r2SCAN+SOC run on La₂CoAgN [P4/mmm, no. 123] finished: μ_orb of Co (spins ∥ a) = 0.067 Bohr magnetons, μ_orb of N (spins ∥ a) = 0.002 Bohr magnetons
r2SCAN meta-GGA run on YSc₂HfN₄ [P2/m, no. 10] finished: imaginary dielectric function ε_2 (interband only) at 3 eV = 3.2, imaginary dielectric function ε_2 (interband only) at 5 eV = 5.2
r2SCAN+rVV10 run on Ba₃Cd₂Sb₄ [C2/m, no. 12] (remark: metallic, and in good metals electrons carry most of the heat) finished: K/G = 1.71, longitudinal sound velocity = 3.32 km s⁻¹, transverse sound velocity = 1.90 km s⁻¹, Debye sound velocity v_D = 2.11 km s⁻¹, Debye temperature (Θ_D) = 193 K, minimum lattice thermal conductivity = 0.37 W/m·K
r2SCAN meta-GGA run on Y₆RhCu₅ [Cmmm, no. 65] finished: electron occupation of the 4d subshell per yttrium atom = 2.2, barycentre of the filled part of the Y 4d band referenced to the Fermi energy = -2.04 eV, electron occupation of the 4d subshell per rhodium atom = 8.4, barycentre of the filled part of the Rh 4d band referenced to the Fermi energy = -2.42 eV, electron occupation of the 3d subshell per copper atom = 9.7, barycentre of the filled part of the Cu 3d band referenced to the Fermi energy = -3.15 eV
r2SCAN meta-GGA run on TmBi₂Se₄Br [P4/mmm, no. 123] finished: heat of formation = -0.82 eV atom⁻¹
r2SCAN+rVV10 run on Na₂SnGeP₂ [P3m1, no. 156] finished: electron effective mass m* = 0.31 m0
r2SCAN+SOC run on TaWIr6 [P-6m2] finished: density of electronic states g(E) within roughly 0.4 eV on either side of the Fermi level = 0.428 states/eV per atom
HSE06+SOC run on Cu2CdGeTe3S [Cm], electrons finished: maximum power factor divided by relaxation time at 600 K with a Seebeck coefficient magnitude of at least 100 μV/K = 9.7 ×10¹⁰ W/(m K² s)
r2SCANh run on Na₂HgSiSe₄ [I-4, no. 82] finished: volume per atom = 28.0 Å^3/atom
AM05 run on Ba₂Ga₃Si [P-6m2, no. 187] finished: theoretical band gap = 0.00 eV
N12-SX run on Mg₂C₃ (100) surface [C2/m, no. 12], 4.7 Å slab finished: surface electron affinity χ = 2.15 eV
r2SCAN+rVV10 run on Mo₂AsTe₄ [P-3m1, no. 164] finished: volume per atom = 25.6 Å^3/atom